DFT results

* Ca1 O4 Sc2 in Pnma, no. 62: AMSET without the carriers' screening of phonons (r²SCAN's bands fitted to HSE06's, with spin-orbit coupling) share of polar phonons in the pure crystal's scattering of electrons at 900 K 100 %, ratio of the best axis's peak power factor with electrons at 900 K by AMSET to the worst axis's at that doping 8.0, peak power factor with electrons at 900 K by AMSET along the best axis 4.8 μW/(cm K²), conductivity with 10¹⁹ electrons per cm³ at 900 K by AMSET 4 S/cm, mobility with 10¹⁹ electrons per cm³ at 900 K by AMSET 3 cm²/(V s)